Simulation summary

With r²SCAN, we obtain for KZnSb in P6̄m2 a conventional cell volume of 94.68 Å³ and a number of atoms in the cell of 3.
Calculations on Sr₄SiAt₄ in C2/m with r2SCAN+rVV10 yield a conventional cell volume (Z = 2) of 756.2 Å³ and a volume per atom of 42.01 Å³.